DFT results

Calculations on a 2D slab of zirconium disulfide (two layers, parallel, S over S) with MACE-MPA-0+D3(BJ) (machine-learned potential) yield a binding energy per unit area between the two layers of 0.295 J m-2.
With r²SCAN+D3(BJ), we obtain for a sheet of SnS2 (two layers, turned 180°, S over a deeper S) a binding energy per unit area between the two layers of 0.266 J m-2.
With optB88-vdW, we obtain for a 2D slab of MoSTe (two layers, parallel, S over Mo) a binding energy per unit area between the two layers of 0.479 J m-2.
Calculations on a 2D slab of carbon (two layers, parallel, C over C) with r²SCAN+rVV10 (remark: doubtful) yield a binding energy per unit area between the two layers of 0.298 J m-2.
With PBE+D3(BJ), we obtain for a 2D slab of magnesium iodide (two layers, parallel, I over I) a binding energy per unit area between the two layers of 0.140 J m-2.
With PET-OMAD-S+D3(BJ) (machine-learned potential), we obtain for a 2D slab of SnSSe (two layers, turned 180°, S over Se) a binding energy per unit area between the two layers of 0.317 J m-2.
Calculations on a 2D slab of MoSeTe (two layers, turned 180°, Te over Mo) with MACE-MPA-0+D3(BJ) (machine-learned potential) yield a binding energy per unit area between the two layers of 0.535 J m-2.
Calculations on a 2D slab of SbBiSeTe2 (two layers, turned 180°, Te over Se) with PBE+D3 yield a binding energy per unit area between the two layers of 0.342 J m-2.